First-principles data

r2SCAN predicts that KLi$_6$PtO$_6$ (R$\bar{3}$m, No. 166) has an E_above_hull of 0.0 meV/atom, an atomization energy per atom of 4.04 eV/atom, a density of states at the Fermi energy of 0.36 per eV per atom, a band-structure Sommerfeld coefficient γ$_{band}$ of 12.0 mJ/(mol K²), a density of 4.51 g/cc and a ΔH$_f$ (incl. SOC) of -1.695 eV/atom.
r2SCAN+rVV10 gives La4SiSbSe2 (P2/m) an E_above_hull of 32 meV/atom, an atomization energy per atom of 5.48 eV/atom, a density of states at the Fermi energy of 0.29 per eV per atom, a band-structure Sommerfeld coefficient γ$_{band}$ of 5.52 mJ/(mol K²), a density of 5.86 g/cc and a ΔH$_f$ (incl. SOC) of -1.735 eV/atom.
r2SCAN gives Sr$_2$Pt$_2$GaAl (Ibam, No. 72) an E_above_hull of 33 meV/atom, an atomization energy per atom of 4.46 eV/atom, a density of states at the Fermi energy of 0.60 per eV per atom, a band-structure Sommerfeld coefficient γ$_{band}$ of 8.52 mJ/(mol K²), a density of 7.85 g/cc and a ΔH$_f$ (incl. SOC) of -0.882 eV/atom.
r2SCAN gives Pd$_2$Pt$_4$Cu$_3$ (P3m1, No. 156) an E_above_hull of 76 meV/atom, an atomization energy per atom of 4.80 eV/atom, a density of states at the Fermi energy of 0.84 per eV per atom, a band-structure Sommerfeld coefficient γ$_{band}$ of 17.91 mJ/(mol K²), a density of 15.29 g/cc and a ΔH$_f$ (incl. SOC) of -0.056 eV/atom.
r2SCAN+rVV10 gives AsTeSe3 (P21/m) an E_above_hull of 87 meV/atom, an atomization energy per atom of 2.72 eV/atom, a density of states at the Fermi energy of 0.20 per eV per atom, a band-structure Sommerfeld coefficient γ$_{band}$ of 2.35 mJ/(mol K²), a density of 5.56 g/cc and a ΔH$_f$ (incl. SOC) of 0.013 eV/atom.
r2SCAN gives Sc$_5$Nb (Cmmm, No. 65) an E_above_hull of 118 meV/atom, an atomization energy per atom of 4.31 eV/atom, a density of states at the Fermi energy of 1.09 per eV per atom, a band-structure Sommerfeld coefficient γ$_{band}$ of 15.36 mJ/(mol K²) and a density of 3.78 g/cc.
r2SCAN predicts that Mg$_3$Pt$_4$Cu (P4/mmm, No. 123) has an E_above_hull of 10 meV/atom, an atomization energy per atom of 4.71 eV/atom, a density of states at the Fermi energy of 0.24 per eV per atom, a band-structure Sommerfeld coefficient γ$_{band}$ of 4.56 mJ/(mol K²), a density of 12.78 g/cc and a ΔH$_f$ (incl. SOC) of -0.704 eV/atom.
r2SCAN gives Fe$_4$Ni$_5$Rh$_4$ (I4/m, No. 87) an E_above_hull of 54 meV/atom, an atomization energy per atom of 5.00 eV/atom, a density of states at the Fermi energy of 0.51 per eV per atom, a band-structure Sommerfeld coefficient γ$_{band}$ of 15.6 mJ/(mol K²) and a density of 9.70 g/cc.